compound, functional, remark, minimum thermal conductivity at 300 K (Cahill-Pohl model) [W/mK], high-temperature limit of the Cahill-Pohl minimum thermal conductivity [W/mK], longitudinal speed of sound [km/s], transverse sound velocity vt [km/s]
amorphous Si69P21Sr10 oxide, r2SCAN+rVV10, a learned potential made the glass; the cells have voids, 0.93, 1.0, 5.01, 3.01
amorphous hafnium aluminum oxide (Hf₀.₈Al₀.₂O₁.₉), r2SCAN+rVV10, a learned potential made the glass, 0.98, 1.1, 5.00, 2.65
amorphous Sb15Se85, r2SCAN+rVV10, a learned potential made the glass; its conductivities tend to be high, 0.23, 0.23, 2.02, 1.06
a-IGZO (Zn:Ga:In = 54:23:23), r2SCAN+rVV10, a learned potential made the glass, 0.90, 1.0, 4.90, 2.45
"a-Te-Se-Ge (13 at.% Se and 10 at.% Ge, balance Te)", r2SCAN+rVV10, a learned potential made the glass; its conductivities tend to be high, 0.22, 0.23, 2.12, 1.14
"a-SiCaZrON (26.1 at.% Si, 9.4 at.% Ca, 5.3 at.% Zr, 33.2 at.% O and 26 at.% N)", r2SCAN+rVV10, a learned potential made the glass, 1.2, 1.5, 6.99, 3.82
amorphous titanium aluminum oxide (Ti₀.₈₃Al₀.₁₇O₁.₉₁₅), r2SCAN+rVV10, a learned potential made the glass, 1.3, 1.6, 6.90, 3.68
amorphous zinc hafnium oxide (Zn₀.₇₅Hf₀.₂₅O₁.₂₅), r2SCAN+rVV10, a learned potential made the glass, 0.91, 1.0, 4.83, 2.39
a-Zr-Si-Hf-O (cation ratio Zr:Si:Hf = 63:31:6), r2SCAN+rVV10, a learned potential made the glass, 0.99, 1.1, 5.34, 2.92
"a-Se-Te-Ge (10 at.% Te and 5 at.% Ge, balance Se)", r2SCAN+rVV10, a learned potential made the glass; its conductivities tend to be high, 0.23, 0.23, 2.00, 1.05
"a-AlHfSiON (21.7 at.% Al, 15.9 at.% Hf, 4.2 at.% Si, 29.1 at.% O and 29.1 at.% N)", r2SCAN+rVV10, a learned potential made the glass, 1.1, 1.3, 5.99, 3.18
"a-Te-Se-Ge (28 at.% Se and 21 at.% Ge, balance Te)", r2SCAN+rVV10, a learned potential made the glass; its conductivities tend to be high, 0.23, 0.24, 2.13, 1.16
amorphous Sb23Se39Te38, r2SCAN+rVV10, a learned potential made the glass; its conductivities tend to be high, 0.24, 0.24, 2.16, 1.14
amorphous La78Ta14Zr8 oxide, r2SCAN+rVV10, a learned potential made the glass, 0.73, 0.78, 4.51, 2.24
amorphous Al32Ta7Te61 oxide, r2SCAN+rVV10, a learned potential made the glass, 0.70, 0.74, 3.71, 2.15
amorphous zirconium lead titanium oxide (Zr₀.₅Pb₀.₂₅Ti₀.₂₅O₁.₇₅), r2SCAN+rVV10, a learned potential made the glass, 0.82, 0.90, 4.59, 2.40
amorphous Sb10Se90, r2SCAN+rVV10, a learned potential made the glass; its conductivities tend to be high, 0.23, 0.23, 2.00, 1.07
amorphous hafnium lutetium titanium oxide (Hf₀.₆₄Lu₀.₃Ti₀.₀₆O₁.₈₅), r2SCAN+rVV10, a learned potential made the glass, 0.88, 0.96, 4.64, 2.41
"an amorphous solid of 81.5% SiO2, 18.5% Na2O by moles", r2SCAN+rVV10, a learned potential made the glass, 0.96, 1.1, 5.23, 3.09
a-SiN₀.₅₃₈ (ρ = 2.564 g/cm³), r2SCAN+rVV10, a learned potential made the glass, 1.3, 1.7, 8.64, 5.08
"a-S-Sb-Se-Ge (35 at.% Sb, 8 at.% Se and 7 at.% Ge, balance S)", r2SCAN+rVV10, a learned potential made the glass; its conductivities tend to be high, 0.30, 0.30, 2.44, 1.33
amorphous C82H18 at 2.378 g/cm³, r2SCAN+rVV10, a learned potential made the glass, 1.9, 4.1, 12.5, 7.28
"a-SiMgON (31.1 at.% Si, 12.7 at.% Mg, 19.1 at.% O and 37.1 at.% N)", r2SCAN+rVV10, a learned potential made the glass, 1.5, 2.1, 8.81, 4.99
a-ZrTiO₄, r2SCAN+rVV10, a learned potential made the glass, 1.2, 1.4, 6.37, 3.26
amorphous titanium hafnium lutetium oxide (Ti₀.₆₂Hf₀.₂₄Lu₀.₁₄O₁.₉₃), r2SCAN+rVV10, a learned potential made the glass, 1.1, 1.3, 5.63, 2.95
"a-SiYAlON (21.8 at.% Si, 13.9 at.% Y, 1.9 at.% Al, 53.1 at.% O and 9.4 at.% N)", r2SCAN+rVV10, a learned potential made the glass, 1.1, 1.3, 6.15, 3.29
amorphous Ge73Si11Zn10Ti6 oxide, r2SCAN+rVV10, a learned potential made the glass, 0.76, 0.81, 4.08, 2.35